{"compound": "MgNbRh2", "space_group": "I4/mmm", "method": "r2SCAN", "mean Bader charge (Mg) [e]": 1.58, "mean Bader charge (Nb) [e]": 1.26, "mean Bader charge (Rh) [e]": -1.42}
{"compound": "Ag2SnTeO6", "space_group": "R3", "method": "TASK", "computed smallest direct gap [eV]": 1.507}
{"compound": "CaSc₂In₉", "space_group": "P4/mmm", "method": "r2SCAN", "colour CIELAB (L*)": 88, "colour CIELAB (a*)": -1, "colour CIELAB (b*)": 6, "colour CIELAB (C*)": 6}
{"compound": "TiCo₂Ga contact on 4H-SiC(000-1)", "method": "r2SCAN with HSE06 band edges", "remark": "this method failed its lab check", "electron barrier [eV]": 1.79, "hole barrier [eV]": 1.34}
{"compound": "osmium monosilicide", "space_group": "Pm-3m", "method": "r2SCAN", "shear modulus [GPa]": 142, "Young's modulus [GPa]": 372}
{"compound": "zirconium germanate", "space_group": "I-4m2", "method": "PBEsol", "shear modulus (Hill average) [GPa]": 55.10, "Young's modulus (Hill average) [GPa]": 150.0, "elastic constant C11 [GPa]": 307.0, "elastic constant C12 [GPa]": 100.5, "elastic constant C13 [GPa]": 136.8}
{"compound": "ScNi₂IrB", "space_group": "P4/mmm", "method": "r2SCAN", "volume [Å³/atom]": 12.5}
{"compound": "AgAuSe", "space_group": "Cc", "method": "r2SCAN+rVV10", "hole mass (along b) [m_e]": 0.67, "hole mass (at 15° from [101]) [m_e]": 1.1, "hole mass (at 21° from c) [m_e]": 1.4}